Calculated properties

Task: estimate the DFT (r2SCAN) result for W2CrIr9 (P4/mmm).
Answer: elastic constant (C11) 582 GPa, elastic constant (C12) 222 GPa, elastic constant (C13) 224 GPa, elastic constant (C33) 574 GPa, elastic constant (C44) 259 GPa and elastic constant (C66) 279 GPa

Q: What does DFT (r2SCAN) give for the (112) surface of Pt5ZnP (P4/mmm)?
A: The work function is 5.28 eV.

Task: estimate the DFT (r2SCAN) result for Ca2LaIr9 (R-3m).
Answer: permittivity at 633 nm (ε1) -11 and permittivity at 633 nm (ε2) 33

Q: What does HSE06+SOC give for electron carriers in Pt9Cu3B5 (P-62m)?
A: The Seebeck coefficient at 300 K (doping 1e+18 per cm³) is -12 μV/K, the Seebeck coefficient at 300 K (doping 1e+19 per cm³) is -12 μV/K, the Seebeck coefficient at 300 K (doping 1e+20 per cm³) is -12 μV/K and the Seebeck coefficient at 300 K (doping 1e+21 per cm³) is -10 μV/K.

Q: What does DFT (r2SCAN) give for Ca4Rh7P6 (Im-3m)?
A: The interband ε2 (3 eV) is 13 and the interband ε2 (5 eV) is 6.6.

Q: What does hybrid DFT (HSE06) give for ZrV4W (F-43m) (at 9 GPa)?
A: The lowest optical phonon at the zone centre (negative if imaginary) is 169.3 cm⁻¹.

Q: What does r2SCAN+rVV10 give for Ag2GaAlTe4 (I-4)?
A: The energy above hull is 1 meV/atom, the cohesive energy is 3.24 eV/atom, the density is 5.66 g/cm³ and the formation energy with spin-orbit coupling is -0.340 eV/atom.

Task: estimate the DFT (r2SCAN) result for URu2Si2 (I4/mmm).
Answer: states at Fermi level with spin-orbit coupling 0.57 per eV per atom

Task: estimate the DFT (r2SCAN) result for niobium arsenide (I41md).
Answer: interband ε2 (0.5 eV) 37, interband ε2 (0.75 eV) 30, interband ε2 (1 eV) 31, interband ε2 (1.25 eV) 20, interband ε2 (1.5 eV) 23 and interband ε2 (2 eV) 22

Task: estimate the DFT (r2SCAN) result for Sn2B2O5 (P1).
Answer: electrons per atom (filled shells, Sn 5s) 1.7, band centre from the valence band top (filled shells, Sn 5s) -4.08 eV, electrons per atom (filled shells, Sn 5p) 1.1, band centre from the valence band top (filled shells, Sn 5p) -3.31 eV, electrons per atom (filled shells, B 2p) 1.1 and band centre from the valence band top (filled shells, B 2p) -6.65 eV

Task: estimate the DFT (r2SCAN) result for Na2Sn(C2O4)2 (C2/c).
Answer: elastic constant (C46) -6.4 GPa

Task: estimate the r2SCAN with HSE06 band edges result for Mg(Ga) in InGa2N3 (Cmc21) (in equilibrium with the phases into which the crystal would decompose) (remark: further charges may be stable).
Answer: formation energy with Fermi level at valence band top (charge 0) 1.94 eV and formation energy with Fermi level at valence band top (charge -1) 2.07 eV

Q: What does DFT (r2SCAN) give for Zr3Mn2Pt (P4/mmm)?
A: The electrons per atom (filled shells, Zr 4d) is 3.2, the band centre from the Fermi level (filled shells, Zr 4d) is -2.17 eV, the electrons per atom (filled shells, Mn 3d) is 5.6, the band centre from the Fermi level (filled shells, Mn 3d) is -2.61 eV, the electrons per atom (filled shells, Pt 5d) is 8.9 and the band centre from the Fermi level (filled shells, Pt 5d) is -4.11 eV.

Q: What does r2SCAN+D3(BJ)-ATM give for RbAgAu2Se2 (C2/m)?
A: The formation energy is -0.49 eV per atom.

Task: estimate the r2SCAN+rVV10 result for Ba2Ca2BiAsO (I4mm) (at 600 K).
Answer: median speed (heat carriers along the worst direction) 1.6 km/s and median lifetime (heat carriers along the worst direction) 17 ps

Task: estimate the DFT (r2SCAN) result for Ca8Pd3Au2 (Cmmm).
Answer: interband ε2 (0.5 eV) 50, interband ε2 (0.75 eV) 45, interband ε2 (1 eV) 36, interband ε2 (1.25 eV) 30, interband ε2 (1.5 eV) 23 and interband ε2 (2 eV) 9.7

Q: What does DFT (r2SCAN) give for P(S) (site 3 of 3) in Y3NiAlS7 (P63) (1 in 14) (remark: doubtful: two programs disagree under PBEsol)?
A: The substitution energy is 2.07 eV.

Task: estimate the r2SCAN+rVV10 and r2SCAN result for AgGaTeSe (I212121).
Answer: largest longitudinal e 0.18 C/m², size of hydrostatic d 0.0 pC/N, largest thickness coupling k2 0.4 %, largest clamped film e31f 0.30 C/m² and largest harvesting figure 0.88 GPa

Q: What does DFT (r2SCAN) give for BaTaRuAs2 (I-4m2)?
A: The nearest neighbours (Ru–As) is 2.57 Å, the nearest neighbours (Ta–As) is 2.57 Å and the nearest neighbours (Ba–As) is 3.40 Å.

Task: estimate the hybrid DFT (HSE06) result for Na2MnInSe4 (P2/m).
Answer: theoretical band gap 0.00 eV

Q: What does DFT (r2SCAN) give for Au2InBi (Pmmn)?
A: The states at the Fermi level is 0.35 per eV per atom.

Task: estimate the DFT (r2SCAN) result for YV4Fe8 (I4/mmm).
Answer: magnetisation 0.73 T and spin polarisation at Fermi level 46 %

Task: estimate the DFT (r2SCAN) result for Sc3Co2Ga9 (Immm).
Answer: largest atomic moment 0.96 μB, magnetisation 0.00 T, size of the spin polarisation at Fermi level 0.00 % and lead of parallel spins over the best other order -24 meV per magnetic atom

Task: estimate the r2SCAN+rVV10 shifted to the HSE06 gap result for KGeVTe3 (P21/m).
Answer: theoretical onset above band gap 0.27 eV, direct absorption at 589 nm 22 per μm and efficiency of an ideal solar cell 0.5 μm thick by direct absorption 7.4 %

Q: What does r2SCAN shifted to the HSE06 gap give for NaAlNb(PO4)3 (R3c)?
A: The onset of direct absorption at 1 per μm is 4.54 eV, the theoretical onset above band gap is 0.22 eV, the onset of direct absorption at 10 per μm is 4.87 eV, the direct absorption at 589 nm is 0.00 per μm and the efficiency of an ideal solar cell 0.5 μm thick by direct absorption is 0.0 %.

Q: What does DFT (r2SCAN) give for Mn2Fe5 (P-1)?
A: The states at the Fermi level per eV per atom of its element (Mn 3d) is 0.62 and the states at the Fermi level per eV per atom of its element (Fe 3d) is 0.57.

Q: What does r2SCAN shifted to the HSE06 gap give for CaRu2O6 (Pnma)?
A: The refractive index at long wavelengths is 3.21, the electronic permittivity is 10.3, the refractive index at 589 nm is 4.08, the birefringence at long wavelengths is 0.376, the birefringence at 589 nm is 0.696 and the onset of direct absorption at 1 per μm is 1.48 eV.

Task: estimate the r2SCAN+U result for CoCr(BO3)2 (P2/c).
Answer: bulk modulus 206 GPa

Task: estimate the DFT (r2SCAN) result for the NdNiAl4 (100) surface (Cmcm) (top layer NdNiAl4, then NdNiAl4).
Answer: work function 4.10 eV

Q: What does r2SCAN+U give for chromia (R-3c)?
A: The largest atomic moment is 2.40 μB, the magnetisation is 0.00 T and the lead of parallel spins over the best other order is -46 meV per magnetic atom.
In the lab, it shows an ordered moment of 2.76 μB (corundum, for Cr, extrapolated to 0 K).

Q: What does DFT (r2SCAN) give for KBi(NO3)Cl3 (P21/c)?
A: The electrons per atom (filled shells, K 3p) is 6.0, the band centre from the valence band top (filled shells, K 3p) is -11.28 eV, the electrons per atom (filled shells, Bi 6s) is 2.0, the band centre from the valence band top (filled shells, Bi 6s) is -8.51 eV, the electrons per atom (filled shells, Bi 6p) is 1.4 and the band centre from the valence band top (filled shells, Bi 6p) is -2.83 eV.

Q: What does r2SCAN+rVV10 give for K3Y2NpTe6 (C2/m)?
A: The electrons per atom (filled shells, K 3p) is 6.0, the band centre from the valence band top (filled shells, K 3p) is -14.27 eV, the electrons per atom (filled shells, Y 4d) is 1.8, the electrons per atom (filled shells, Np 6d) is 1.9, the electrons per atom (filled shells, Np 5f) is 4.2 and the band centre from the valence band top (filled shells, Np 5f) is -0.56 eV.